Computed values

We ran r2SCAN+rVV10, for one domain at 0 K on BaGa2SiS6 in P1 and found that its magnitude of the longitudinal piezoelectric coefficient d33 along c is 1.2 pC/N.